Within r2SCAN, NaZrPO5 in C2/c, monoclinic is found to have a cell volume V of 409.4 Å³, a number of atoms in the cell of 32 and a volume per atom of 12.79 Å³. L12 GdAl3 was studied in r2SCAN, where its cell volume V (Z = 1) equals 77.20 Å³. Within r2SCAN, GeCuPF in P4/mmm, tetragonal is found to have a cell volume V of 58.57 Å³, a number of atoms in the cell of 4 and a volume per atom of 14.64 Å³. Within r2SCAN, YAs2P3 in P-1 is found to have a cell volume V (Z = 2) of 261.1 Å³ and a volume per atom of 21.76 Å³. ZnSiP2 in R3m, rhombohedral was studied in PBEsol, where its cell volume V (hexagonal axes) equals 226.3 Å³, its number of atoms in the cell equals 12 and its volume per atom equals 18.86 Å³. Sc2Ti2O7 in Fd-3m, cubic was studied in r2SCAN+rVV10, where its cell volume V (Z = 8) equals 934.6 Å³. Within PET-OMat-S (machine-learned potential), PtNiSi2 in Pmn21, orthorhombic is found to have a cell volume V of 110.6 Å³ and a number of atoms in the cell of 8. Within r2SCAN, LaAu2Si2 in Fmmm, orthorhombic is found to have a cell volume V (Z = 4) of 391.8 Å³ and a volume per atom of 19.59 Å³. Lu5Cr3O12 in P21/c, monoclinic was studied in r2SCAN+U, where its cell volume V equals 450.4 Å³ and its number of atoms in the cell equals 40. Mg4SSe2Te in C2 was studied in BLYP, where its cell volume V equals 455.1 Å³, its number of formula units Z equals 2 and its volume per atom equals 28.45 Å³. CsCl-type MnV was studied in LDA, where its cell volume V equals 22.23 Å³ and its number of atoms in the cell equals 2. BaCa3Sn2Bi2 in Fmmm, orthorhombic was studied in HSE06, where its cell volume V (32 atoms) equals 1018 Å³ and its volume per atom equals 31.81 Å³. Within r2SCAN, In2TeO5 in Pnma, orthorhombic is found to have a cell volume V (Z = 4) of 410.6 Å³. TiTcPtAl in F-43m was studied in r2SCAN, where its cell volume V (16 atoms) equals 230.2 Å³. Within r2SCAN+rVV10, Mn2Ni3Ge in P63/mmc, hexagonal is found to have a cell volume V of 147.7 Å³ and a number of formula units Z of 2. ZrPtSi2 in R-3m, rhombohedral was studied in MS2, where its cell volume V (hexagonal axes) equals 194.3 Å³, its number of atoms in the cell equals 12 and its volume per atom equals 16.19 Å³.